Computed values

PBE+D3(BJ) run on Bi2OS2 (P4/nmm, tetragonal), sheet, 2 layers finished: cleaving energy = 0.71 J m-2
PBE+D3(BJ) run on InS (R3m, rhombohedral), sheet, 1 layer finished: cleaving energy = 0.30 J m-2